Simulation summary

compound, symmetry, theory, absorption cross section per unit volume of a small sphere in water from 400 to 700 nm [μm²/μm³], absorption cross section per unit volume of a small sphere in water from 700 to 1350 nm [μm²/μm³]
Bi2InZr, P4/mmm, r²SCAN+rVV10, 16, 3.9
Au2ZrSn, P4/mmm, r²SCAN, 14, 6.2
Mo3Si2V3, Pmm2, r²SCAN, 8.6, 3.1
BIn2Pd6, Fm-3m, r²SCAN, 22, 3.5
ScGeSi, Cmcm, r²SCAN, 15, 4.9
HfMoTa4, C2/m, r²SCAN, 15, 4.6
N3NbZr3, Cmcm, r²SCAN, 17, 5.9
ordered YIn0.8Al0.2, P4/mmm, r²SCAN, 14, 3.6
La2TiIr4Ge3, P-4m2, r²SCAN, 11, 5.8
SbSeZr, Immm, r²SCAN, 11, 4.5
Mg5PdSn, P4/mmm, r²SCAN, 14, 6.8
AsPdSe, P2_13, r²SCAN, 13, 7.1
CoNi, R-3m, r²SCAN, 13, 3.4
Ca3PSb, Pmma, r²SCAN+rVV10, 7.6, 0.82
CoFeHfSi2, I-4m2, r²SCAN, 15, 7.0
HfInRu2, Fm-3m, r²SCAN, 11, 6.4
IrMgZn4, P6/mmm, r²SCAN, 18, 4.6
AuHfZn, P6_3/mmc, r²SCAN, 15, 7.4
Ca3Cu2Ga4, C2/m, r²SCAN, 26, 4.9
SrGe, Cmcm, r²SCAN, 10, 5.8
Fe2Hf3Pd, P4/mmm, r²SCAN, 14, 6.4
Hg3Th, P6_3/mmc, r²SCAN, 24, 3.5
C15 Co2Nb, -, r²SCAN, 10, 3.7
Ge2Mg2Rh, P4/mbm, r²SCAN, 11, 4.8